Simulation summary

| Compound | Symmetry | Theory | Remark | Result |
|---|---|---|---|---|
| Ba12Al14O33 | I-4 | r2SCAN meta-GGA | - | cell volume 2028 Å³; number of atoms in the cell 118; volume per atom 17.19 Å³ |
| CeTi2B6 | P6/mmm | DFT (PBE) | - | cell volume 87.57 Å³; number of formula units Z 1 |
| MoCrO4 | Cmmm | DFT (PBE) | not the ground state | cell volume 127.3 Å³; number of atoms in the cell 12 |
| AgSn2 | Pnnm | HSE06 hybrid DFT | - | cell volume (6 atoms) 153.7 Å³ |
| Sr2SnZrO6 | P4/mmm | DFT (PBE) | - | cell volume (Z = 1) 141.9 Å³ |
| V4CuAuC2 | P-6m2 | r2SCAN meta-GGA | - | cell volume 94.80 Å³; number of formula units Z 1; volume per atom 11.85 Å³ |
| La3NbO7 | Cmcm | PET-MAD-S 1.6 (machine-learned potential) | - | cell volume (Z = 4) 654.1 Å³; volume per atom 14.87 Å³ |
| Hf2ZrAuN | P4/mmm | r2SCAN meta-GGA | - | cell volume 85.55 Å³; number of formula units Z 1 |
| CrVO4-type FeVO4 | - | DFT (PBEsol) | - | cell volume (Z = 4) 281.7 Å³ |
| Li3Al2GaO6 | C2/m | DFT (PBEsol) | - | cell volume (Z = 2) 199.8 Å³ |
| Pb4MgSe3Te2 | R3m | GFN1-xTB (tight binding) | - | cell volume (hexagonal axes, Z = 3) 793.3 Å³ |
| RbCoAsF6 | P1 | r2SCAN+U | - | cell volume (18 atoms) 318.8 Å³ |
| Mg5Rh4Au | P4/mmm | r2SCAN meta-GGA | - | cell volume 152.2 Å³; number of formula units Z 1 |
| Sc3PSe2 | C2/m | r2SCAN meta-GGA | - | cell volume (24 atoms) 477.4 Å³ |
| CdSn3 | I4/mmm | HSE06 hybrid DFT | - | cell volume 210.7 Å³; number of atoms in the cell 8; volume per atom 26.34 Å³ |
| ScGaAl2N4 | P3m1 | PW91 | - | cell volume 95.01 Å³; number of formula units Z 1 |
| BaNi3 | R-3m | MACE-MPA-0 (machine-learned potential) | - | cell volume (hexagonal axes) 241.2 Å³; number of formula units Z 3 |
| CdCN2 | R-3m | r2SCAN meta-GGA | - | cell volume (hexagonal axes) 159.7 Å³; number of atoms in the cell 12 |
| LaLuO3 | C2/m | MACE-MPA-0 (machine-learned potential) | - | cell volume (20 atoms) 296.0 Å³; volume per atom 14.80 Å³ |
| NiIrZn2Ge | P3m1 | r2SCAN meta-GGA | - | cell volume 73.40 Å³; number of atoms in the cell 5 |
| Sc4HfN5 | Immm | DFT (PBEsol) | - | cell volume 223.2 Å³; number of atoms in the cell 20 |
| La23TcO25(O2)11F | Pm | r2SCAN meta-GGA | - | cell volume (Z = 1) 1110 Å³ |
| Au | Fm-3m | DFT (PBEsol) | - | cell volume (4 atoms) 67.98 Å³; volume per atom 17.00 Å³ |
| Ga2Al3As4Sb | Imm2 | DFT (PBEsol) | - | cell volume 478.6 Å³; number of formula units Z 2 |
| In2S3 | R-3c | PET-OMat-S (machine-learned potential) | - | cell volume (hexagonal axes, 30 atoms) 687.9 Å³ |
| BaSr2Ti3O9 | P-3m1 | DFT (PBEsol) | - | cell volume 181.0 Å³; number of atoms in the cell 15 |
| LuAuTe2 | P-421m | r2SCAN meta-GGA | - | cell volume 222.1 Å³; number of atoms in the cell 8 |
| Rh2VIn | P4/mmm | r2SCAN meta-GGA | - | cell volume 60.24 Å³; number of formula units Z 1; volume per atom 15.06 Å³ |
| CeCo2GeSi | I4mm | DFT (PBE) | - | cell volume 158.9 Å³; number of formula units Z 2 |
| RbLu2F7 | P4/mbm | DFT (PBE) | - | cell volume (Z = 2) 322.4 Å³ |
| Cd2Nb2O7 | C2/m | MACE-MPA-0 (machine-learned potential) | - | cell volume 359.5 Å³; number of formula units Z 2 |
| hexagonal ZnTe | P63mc | PET-OMAD-S (machine-learned potential) | - | cell volume (4 atoms) 112.1 Å³ |